DFT results

Within PET-OMAD-S+D3(BJ) (machine-learned potential), SbInSe2Te (R3m) is found to have a volume of the unit cell (hexagonal axes, Z = 3) of 383.2 Å³.

Nb4MnRu (Amm2) was studied in DFT (PBEsol), where its volume of the unit cell (12 atoms) equals 187.3 Å³.

Zr8N2O3 (C2/m) was studied in MACE-MPA-0 (machine-learned potential), where its volume of the unit cell (26 atoms) equals 391.2 Å³ and its volume per atom equals 15.04 Å³.

Cs2ZnCl4 (I4/mmm) was studied in hybrid DFT (HSE06), where its volume of the unit cell equals 446.3 Å³ and its number of atoms in the cell equals 14.

NiAgIn4 (P4/mmm) was studied in AM05, where its volume of the unit cell equals 127.4 Å³, its number of atoms in the cell equals 6 and its volume per atom equals 21.23 Å³.

Within DFT (r2SCAN), Cu2Si (P-62m) is found to have a volume of the unit cell (9 atoms) of 108.4 Å³.

Within DFT (r2SCAN), Zr2Fe3Ga (P63/mmc) is found to have a volume of the unit cell (12 atoms) of 182.0 Å³.

Within DFT (r2SCAN), FeB-type lanthanum monosilicide is found to have a volume of the unit cell of 207.2 Å³, a number of formula units Z of 4 and a volume per atom of 25.90 Å³.

Within DFT (r2SCAN), Hf6CoIr5 (P2/m) is found to have a volume of the unit cell of 206.5 Å³, a number of atoms in the cell of 12 and a volume per atom of 17.21 Å³.

Within r2SCANh, GaTi2SbO8 (P2/m) is found to have a volume of the unit cell (12 atoms) of 127.1 Å³.

Within DFT (PBEsol), NaNbSe2 (P63/mmc) is found to have a volume of the unit cell of 159.4 Å³, a number of formula units Z of 2 and a volume per atom of 19.93 Å³.

Within HSE06+D3(BJ), TiSn3SSe7 (P3m1) is found to have a volume of the unit cell of 278.9 Å³ and a number of formula units Z of 1.

Within DFT (r2SCAN), EuAg2Si2 (I4/mmm) is found to have a volume of the unit cell of 194.1 Å³, a number of atoms in the cell of 10 and a volume per atom of 19.41 Å³.

D022 InPd3 was studied in PET-MAD-S 1.6 (machine-learned potential), where its volume of the unit cell (8 atoms) equals 128.0 Å³.

Within DFT (PBEsol), B2 MgAg (Pm-3m) is found to have a volume of the unit cell (Z = 1) of 35.38 Å³ and a volume per atom of 17.69 Å³.

Within DFT (PBEsol), TiHf2NbSe8 (Cmm2) is found to have a volume of the unit cell (Z = 2) of 571.9 Å³.